Computed values

With DFT-r2SCAN, we obtain for CuLaO₆SbSr (space group Pc, No. 7) a distance to the convex hull of 31 meV/atom, a crystal binding energy relative to isolated atoms of 5.27 eV/atom, a volumetric mass density of 6.55 g/cm^3 and a formation energy with SOC of -2.348 eV/atom.

Calculations on AsCuSe₂ (space group Pna2₁, No. 33) with DFT-r2SCAN yield a distance to the convex hull of 79 meV/atom, a crystal binding energy relative to isolated atoms of 3.05 eV/atom and a volumetric mass density of 5.18 g/cm^3.